{"formula": "Ca4BiPO(110) slab", "sg": "I4mm", "case": "outermost layer half a layer of Ca, subsurface Ca2BiPO, from the bulk band edges", "xc": "r2SCAN", "surface ionization energy [eV]": 2.6}
{"formula": "SnS", "sg": "Cmc21", "case": "(130) surface, ending in S over Sn, from the bulk band edges", "xc": "HSE06", "surface ionization energy [eV]": 5.5, "experiment": "SnS (Pnma): surface ionisation energy 4.71 eV (single crystal, 300 K, XPS)"}
{"formula": "Zn2Ge3O8(210) slab", "sg": "P4332", "case": "outermost layer O (out of 4 O), subsurface O, half a layer of Zn, Ge2O3, 3 O (out of 4 O) and 2 Zn, from the bulk band edges", "xc": "r2SCAN", "surface ionization energy [eV]": 8.1}
{"formula": "HfVF6(11-1) slab", "sg": "C2/m", "case": "outermost layer half a layer of F, subsurface F, HfVF2, F, 2 F and F, from the bulk band edges", "xc": "HSE06", "surface ionization energy [eV]": 6.0}